Computed values

MoTc6C (P3m1) was studied in DFT (r2SCAN), where its unit cell volume (8 atoms) equals 106.8 Å³.

HfO2 (hafnia) (Pbca) was studied in r²SCAN+SOC, where its unit cell volume (Z = 8) equals 312.8 Å³.

Within DFT (r2SCAN), pyrite-type nickel diselenide is found to have a unit cell volume of 219.0 Å³ and a number of formula units Z of 4.

Within r²SCAN+rVV10, MgGaO(BO3) (Pnma) is found to have a unit cell volume (28 atoms) of 260.4 Å³.

Within DFT (PBEsol), TaMoN2 (P-6m2) is found to have a unit cell volume (Z = 1) of 40.67 Å³ and a volume per atom of 10.17 Å³.

BeCdGe2As4 (I-4) was studied in HISS, where its unit cell volume equals 352.9 Å³ and its number of formula units Z equals 2.

Within DFT (PBE), SrO2 (I4/mmm) is found to have a unit cell volume of 86.56 Å³ and a number of atoms in the cell of 6.

Within DFT (r2SCAN), Ca2MgZn2 (Immm) is found to have a unit cell volume (10 atoms) of 249.6 Å³.

NaCaIrH6 (F-43m) was studied in DFT (LDA), where its unit cell volume equals 347.2 Å³ and its number of atoms in the cell equals 36.

CsTlCl3 (cesium thallium trichloride) (Pm-3m) was studied in DFT (PBE), where its unit cell volume equals 174.1 Å³ and its number of atoms in the cell equals 5.

Within SevenNet-0 (machine-learned potential), HfN (hafnium nitride) (P6_3/mmc) is found to have a unit cell volume (4 atoms) of 48.09 Å³.

P2Se (P2_1/m) was studied in r²SCAN+D3(BJ), where its unit cell volume (6 atoms) equals 126.0 Å³.

HfGe2F8 (C2/m) was studied in r²SCAN+rVV10, where its unit cell volume (Z = 2) equals 329.3 Å³.

La4O4TeS (Cmmm) was studied in PET-OMAD-S (machine-learned potential), where its unit cell volume equals 406.6 Å³, its number of formula units Z equals 2 and its volume per atom equals 20.33 Å³.

VCr3Rh20 (Fmm2) was studied in DFT (r2SCAN), where its unit cell volume equals 1284 Å³ and its number of formula units Z equals 4.

Within DFT (r2SCAN), BaCaAu2Ge2 (P-3m1) is found to have a unit cell volume of 149.8 Å³ and a number of formula units Z of 1.

In3GaNSb3 (Pm) was studied in HSEsol, where its unit cell volume (Z = 1) equals 214.7 Å³.

CsRhSn4 (I4/mcm) was studied in DFT (r2SCAN), where its unit cell volume equals 773.8 Å³ and its number of atoms in the cell equals 24.

ScAuS2 (R3m) was studied in hybrid DFT (HSE06), where its unit cell volume (hexagonal axes, 12 atoms) equals 248.0 Å³.

InGa3Sb4 (P-43m) was studied in DFT (PBE), where its unit cell volume equals 252.4 Å³ and its number of formula units Z equals 1.

Within PBEsol+D3(BJ), CeCu2Si2 (I4/mmm) is found to have a unit cell volume (10 atoms) of 153.0 Å³.

Y3Zn2Ga9 (Immm) was studied in DFT (r2SCAN), where its unit cell volume equals 514.9 Å³, its number of atoms in the cell equals 28 and its volume per atom equals 18.39 Å³.

Within DFT (r2SCAN), YHfPd2 (P4/mmm) is found to have a unit cell volume of 79.80 Å³ and a number of atoms in the cell of 4.

Within HSEsol, ZnNb2B6 (P6/mmm) is found to have a unit cell volume of 80.29 Å³ and a number of atoms in the cell of 9.